Computed values

Task: estimate the PBEsol result for SrCa3Zr4O12 in Pm.
Answer: atomic volume 13 Å^3/atom

Q: What does vdW-DF-cx give for BaPbI in R-3m?
A: The atomic volume is 43 Å^3/atom.

Q: What does r2SCAN give for HfP₄YZr₂ in P2/m, no. 10?
A: The atomic volume is 19 Å^3/atom.

Q: What does SevenNet-0 (machine-learned potential) give for MgO₂Sr in P3₁21, no. 152?
A: The atomic volume is 16 Å^3/atom.

Task: estimate the optPBE-vdW result for Ag₂NiO₄Pd in P2/m, no. 10.
Answer: atomic volume 13 Å^3/atom

Task: estimate the PBEsol result for Sn4SbAs2 in C2.
Answer: atomic volume 29 Å^3/atom

Task: estimate the r2SCAN result for BrCaO₆Rh in P312, no. 149 (biaxial ε∥ = +1.2%, (0001) plane).
Answer: atomic volume 13 Å^3/atom

Q: What does EAM (force field) give for Ti2Ni3Cu3 in R32?
A: The atomic volume is 13 Å^3/atom.